Calculated properties

At the r²SCAN+rVV10 level, CsAuP (Cmce) shows an electron DOS effective mass of 1.4 m_e, a N_c at 300 K of 4.3e+19 per cm³, an energy separation to the next conduction band of 0.20 eV, an effective hole mass of 0.78 m_e, a valence band DOS mass of 4.1 m_e and a 300 K effective density of valence-band states N_V of 2.1e+20 per cm³.
At the r²SCAN+U level, Ba₂LuNpO₆ (No. 225) shows an enthalpy of formation of -3.47 eV per atom.
According to DFT (r2SCAN), AlAuCa (No. 129) has an interband contribution to ε_2 at 0.5 eV of 32, an interband contribution to ε_2 at 0.75 eV of 12, an interband contribution to ε_2 at 1 eV of 10, an interband contribution to ε_2 at 1.25 eV of 14, an interband contribution to ε_2 at 1.5 eV of 15 and an interband contribution to ε_2 at 2 eV of 16.
According to PET-OMat-S (machine-learned potential), ordered In₀.₆₂₅Ga₀.₃₇₅Sb (No. 119) has a Hill shear modulus of 19.68 GPa, an E_VRH of 50.38 GPa, a highest Γ-point phonon frequency of the simulation cell of 185.6 cm-1, a mixing energy relative to InSb and GaSb in the F-43m structure of 14.20 meV/atom, a ν_VRH of 0.280 and a Vickers hardness predicted by an empirical model of 2.972 GPa.
According to DFT (PBEsol), Heusler InNi₂U (+1.2% (001) biaxial strain) has a D(E) averaged from about 0.2 eV below to about 0.2 eV above E_F of 1.531 states/eV per atom, an average v_F of 1.823 10⁵ m/s, an E_strained − E_unstrained of 3.681 meV/atom and a mean in-plane stress σ_∥ (positive = tensile) of 2.974 GPa.
According to r²SCAN with spin–orbit coupling, CrNi₂Ru (No. 59) has a Ni orbital moment for magnetization along the a axis of 0.005 μ_B and a Ni orbital magnetic moment (spin quantization axis along c) of 0.011 μ_B.
According to DFT (r2SCAN), Ac₆O₁₂W (No. 148) has a m_h* (ab plane) of 5.0 m_e and a m*_h,∥c of 9.6 m_e.
According to DFT (r2SCAN), Al₂FeLaO₆ (No. 123) (remark: not the ground state) has a net magnetic moment μ of 0.50 μB per atom.
According to r²SCAN+rVV10 with HSE06 band edges, B on Si's site in SiS2 (P21/c) has an emission FWHM at 300 K for electron capture in charge state 0 of 0.47 eV.
According to DFT (r2SCAN), Al₄Fe₃Mn₂ (No. 139) has a bulk modulus B of 99 GPa.
According to DFT (r2SCAN), ferroelectric LiTaO3 (R3c) has a Ta quadrupolar coupling magnitude of 318 MHz, a highest Ta NQR frequency of 68.1 MHz, a V_zz(O) of 2.10 ×10²¹ V/m², an electric field gradient asymmetry η at the oxygen nucleus of 0.70, an O quadrupolar coupling magnitude of 1.30 MHz and a highest O NQR frequency of 0.361 MHz.
According to r²SCAN+rVV10, Sr2SnSbAs (P21/m) (at 300 K) has a phonon frequency below which 50% of the heat is carried for a grain size of 100 nm of 42 cm-1 and a phonon frequency below which 90% of the heat is carried for a grain size of 100 nm of 89 cm-1.